DFT results

1. La4PtPS2 (P2/m): r2SCAN+rVV10 real relative permittivity (n² − k²) at 633 nm 2.6, ε″(633 nm) 3.4
2. HfCoRu2B (P4/mmm): DFT-r2SCAN real relative permittivity (n² − k²) at 633 nm 15, ε″(633 nm) 18
3. BaY4Au5 (P4/mmm): DFT-r2SCAN real relative permittivity (n² − k²) at 633 nm -3.5, ε″(633 nm) 6.3
4. Y5In2As (I4/mcm): DFT-r2SCAN real relative permittivity (n² − k²) at 633 nm -2.6, ε″(633 nm) 16
5. YMg2S3 (P-3m1): DFT-r2SCAN real relative permittivity (n² − k²) at 633 nm 3.7, ε″(633 nm) 2.4
6. Rh5B2 (C2/c): DFT-r2SCAN real relative permittivity (n² − k²) at 633 nm -12, ε″(633 nm) 22
7. YMgPd2Ga2 (P-3m1): DFT-r2SCAN real relative permittivity (n² − k²) at 633 nm -12, ε″(633 nm) 9.8
8. SrAu3Al3 (P21/m): DFT-r2SCAN real relative permittivity (n² − k²) at 633 nm -8.5, ε″(633 nm) 13